First-principles data

PBEsol+DMFT run on cubic Li1 Ru1 Zn2 [Fm-3m] finished: Sommerfeld coefficient γ = 4.540 mJ/(mol K²)
PBEsol+DMFT run on rhombohedral Ca1 Nb1 O3 [R-3c] finished: Sommerfeld coefficient γ = 5.620 mJ/(mol K²)
PBEsol+DMFT run on tetragonal Co1 Cu2 Mo1 [P4/mmm] finished: Sommerfeld coefficient γ = 21.136 mJ/(mol K²)
PBEsol+DMFT run on tetragonal Al1 Co4 Ti5 [P4/mmm] finished: Sommerfeld coefficient γ = 53.47 mJ/(mol K²)
PBEsol+DMFT run on cubic Cr3 Ge1 [Pm-3n], under uniaxial strain of -1% in the [111] direction finished: Sommerfeld coefficient γ = 9.164 mJ/(mol K²)
PBEsol+DMFT run on cubic Ge1 Mn2 Ta1 [Fm-3m] finished: Sommerfeld coefficient γ = 20.056 mJ/(mol K²)
PBEsol+DMFT run on tetragonal F6 Na1 Ni1 Tl2 [I4/mmm], fixed NaPdTl2F6 cell finished: Sommerfeld coefficient γ = 8.33 mJ/(mol K²)
PBEsol+DMFT run on tetragonal Co2 Si2 Sm1(101) surface [I4/mmm], film thickness 3.6 Å finished: Sommerfeld coefficient γ = 11.690 mJ/(mol K²)
PBEsol+DMFT run on ScNb4Fe5 [P4/mmm], +2.4% uniaxial strain along [100] finished: Sommerfeld coefficient γ = 63.93 mJ/(mol K²)
PBEsol+DMFT run on YTi2N3 [P-3m1] finished: Sommerfeld coefficient γ = 6.312 mJ/(mol K²)
PBEsol+DMFT run on trigonal C1 Mo1 N5 Ta5 [P3m1] finished: Sommerfeld coefficient γ = 6.06 mJ/(mol K²)
PBEsol+DMFT run on tetragonal Au4 Ca1 Pd2(101) surface [I4/mmm], film thickness 4.2 Å finished: Sommerfeld coefficient γ = 5.859 mJ/(mol K²)